Computed values

DFT (r2SCAN) run on Li2AlB5O10 [P21/c, monoclinic] finished: minimum B–O interatomic distance = 1.35 Å, minimum Al–O interatomic distance = 1.74 Å, minimum Li–O interatomic distance = 1.93 Å
DFT (r2SCAN) run on ordered Ba0.5Sr0.5Y2O4 [Pmc21, orthorhombic] finished: minimum Y–O interatomic distance = 2.21 Å, minimum Sr–O interatomic distance = 2.61 Å, minimum Ba–O interatomic distance = 2.71 Å
r²SCAN+rVV10 run on Rb4GaCl5 [I4, tetragonal] finished: minimum Ga–Cl interatomic distance = 2.49 Å, minimum Rb–Cl interatomic distance = 3.23 Å
DFT (r2SCAN) run on RaLaAlO4 [P212121] finished: minimum Al–O interatomic distance = 1.75 Å, minimum La–O interatomic distance = 2.38 Å, minimum Ra–O interatomic distance = 2.64 Å
DFT (r2SCAN) run on Ba2SrMg [P4/mmm] finished: minimum Ba–Mg interatomic distance = 3.76 Å, nearest-neighbour spacing d(Sr–Sr) = 4.41 Å
r²SCAN+rVV10 run on CsSr2Br5 [Immm, orthorhombic] finished: minimum Sr–Br interatomic distance = 2.98 Å, minimum Cs–Br interatomic distance = 3.84 Å
r²SCAN+rVV10 run on Ba2AuZn [R3m] finished: minimum Au–Zn interatomic distance = 2.68 Å, minimum Ba–Au interatomic distance = 3.40 Å, minimum Ba–Zn interatomic distance = 3.40 Å
DFT (r2SCAN) run on ordered Ba0.05Sr0.75Ca0.2 [P4/mmm, tetragonal] finished: minimum Sr–Ca interatomic distance = 4.21 Å, nearest-neighbour spacing d(Sr–Sr) = 4.21 Å, minimum Ba–Sr interatomic distance = 4.25 Å